Calculated properties

When Rb₂SeBr₃Cl₃ in R3̄m is calculated with r2SCAN+D3(BJ), the volume of the unit cell (hexagonal axes) is 1616 Å³, the number of atoms in the cell is 54 and the volume per atom is 29.92 Å³.